r2SCAN+rVV10 run on cubic Mn2NbZr in Fm-3m, #225, Ta_Nb defect, 1 in 8 finished: DOS within ~0.4 eV of E_F = 0.720 states/eV per atom, spin polarization around the Fermi energy = -49.45 %, largest local spin magnetic moment μ_spin = 0.638 Bohr magnetons
r2SCAN run on orthorhombic VTiW2O8 in Pmm2, #25, neutral native vanadium interstitial, 24-atom cell (remark: doubtful) finished: DOS within ~0.4 eV of E_F = 0.406 states/eV per atom, spin polarization around the Fermi energy = 18.59 %, total magnetic moment per cell = 8.152 Bohr magnetons
HSE06 run on tetragonal Ru2YGeP in I4mm, #107, Cu_Ru defect, 1 in 10 finished: DOS within ~0.4 eV of E_F = 0.300 states/eV per atom
r2SCAN run on tetragonal InCr2Te4 in I4_1/amd, #141, Ni_Cr defect, 1 in 8 finished: DOS within ~0.4 eV of E_F = 0.342 states/eV per atom, spin polarization around the Fermi energy = 47.64 %, total magnetic moment per cell = 25.24 Bohr magnetons, largest local spin magnetic moment μ_spin = 3.576 Bohr magnetons
PBEsol run on tetragonal BiTa2Zr4Sb in P4/mmm, #123, 2 + 2 superlattice finished: DOS within ~0.4 eV of E_F = 0.676 states/eV per atom
r2SCAN run on Nb4V2CN5 in P3m1 finished: DOS within ~0.4 eV of E_F = 0.328 states/eV per atom
PBEsol run on monoclinic Zr2Hf5N2 in C2/m, #12 finished: DOS within ~0.4 eV of E_F = 0.857 states/eV per atom
vdW-DF-cx run on tetragonal ZnAgTi4 in P4/mmm, #123 finished: DOS within ~0.4 eV of E_F = 0.847 states/eV per atom